First-principles data

| Crystal | Functional | Interface energy [J/m²] |
|---|---|---|
| Si(001)/Pt2Ga3 interface | DFT (r2SCAN) | 0.57 |
| CdSe(000-1)/Ag interface | DFT (r2SCAN) | 0.552 |
| H-terminated diamond(111)/Ta2Co interface | DFT (r2SCAN) | 1.64 |
| Ba on AlN(000-1) | DFT (r2SCAN) | 1.52 |
| c-BN(001)/TiRu interface | DFT (r2SCAN) | 4.03 |
| ZnSe(001)/Al interface | DFT (r2SCAN) | 0.45 |
| VP4 on 3C-SiC(001) | DFT (r2SCAN) | 1.60 |
| 3C-SiC(001)/La4Rh3 interface | DFT (r2SCAN) | 1.43 |
| Al on ZnO(000-1) | DFT (r2SCAN) | -6.06 |
| Zr6FeAl2 on CdZnTe2(110) | DFT (r2SCAN) | 0.30 |
| α-Ga2O3(0001)/WGe2 interface | DFT (r2SCAN) | 1.48 |
| c-BN(001)/Be5Au interface | DFT (r2SCAN) | 1.72 |
| Lu on BP(110) | DFT (r2SCAN) | -1.80 |
| 4H-SiC(0001)/ZrAl3 interface | DFT (r2SCAN) | 1.89 |
| SiGe(001)/ScSi interface | DFT (r2SCAN) | 1.16 |
| GaP(110)/Li interface | DFT (r2SCAN) | -2.48 |
| AlGaN2(0001)/ErAs interface | DFT (r2SCAN) | 1.37 |
| AlP(110)/TiN interface | DFT (r2SCAN) | 2.17 |
| CoSi2 on AlN(0001) | DFT (r2SCAN) | 2.00 |
| Si(110)/RuO2 interface | DFT (r2SCAN) | -5.55 |
| EuSi2 on Si(001) | DFT (r2SCAN) | 1.22 |
| Si(001)/Ag interface | DFT (r2SCAN) | 0.939 |
| Pd3B on ZnO(000-1) | DFT (r2SCAN) | 1.22 |
| diamond(001)/Hf2Si interface | DFT (r2SCAN) | 3.40 |
| AlGaSb2(001)/Pd3Sn interface | DFT (r2SCAN) | 0.08 |
| NbC on CdSe(000-1) | DFT (r2SCAN) | 0.09 |
| F-terminated diamond(110)/Bi interface | DFT (r2SCAN) | -4.29 |
| AlP(001)/Ag interface | DFT (r2SCAN) | 1.20 |
| InGaP2(110)/Ti2Cu3 interface | DFT (r2SCAN) | -0.62 |
| diamond(111)/TaPt3 interface | DFT (r2SCAN) | 4.04 |
| α-FeSi2 on AlN(000-1) | DFT (r2SCAN) | 1.67 |
| Nb3Au2 on diamond(110) | DFT (r2SCAN) | 3.40 |